At the DFT-r2SCAN level, a neutral Ir-site vacancy (V(Ir)) in BaIr2Si2 (space group P21/c) (Wyckoff 4e, x = 0.14, y = 0.67, z = 0.67, iridium-rich growth conditions) shows a formation energy of 2.60 eV.
According to DFT-PBEsol, a neutral Al-on-Ni antisite in MgRuNiAl (space group F-43m) (32-atom cell, from the pure elements) has a formation energy of 0.21 eV.
At the DFT-r2SCAN level, a neutral Sc-site vacancy (V(Sc)) (site 2 of 4) in Al2InN7Sc4 (space group Cm) (42-atom supercell, referenced to the pure elements) shows a formation energy of 9.54 eV.
At the DFT-PBEsol level, a neutral F-site vacancy (V(F)) (site 1 of 3) in BaF8Mo2 (space group Immm) (33-atom supercell, referenced to the pure elements) (remark: not the ground state) shows a formation energy of 5.29 eV.
According to DFT-r2SCAN, a neutral Bi-site vacancy (V(Bi)) in BiLaTe (space group Pnma) (24-atom supercell, referenced to the pure elements) has a formation energy of 1.43 eV.
At the PET-MAD-S 1.6 (machine-learned potential) level, a neutral Al-site vacancy (V(Al)) in Al2Hf2Pt (space group P4/mbm) (40-atom supercell, referenced to the pure elements) shows a formation energy of 2.08 eV.
According to r2SCAN+rVV10, a neutral Se vacancy in ZrSe5 (space group Cmcm) (site 8f at 0 0.44 0.65, Se-rich) (remark: Another defect let the crystal relax to a form that is 6 meV per atom lower, so the crystal is unstable at 0 K, and these numbers are for the undistorted form) has a formation energy of 1.09 eV.
At the DFT (LDA) level, a neutral Si vacancy (site 3 of 5) in Si5C3 (space group P3m1) (32-atom cell, Si-rich) (remark: doubtful: it includes the strain energy of another functional's geometry) shows a formation energy of -1.75 eV.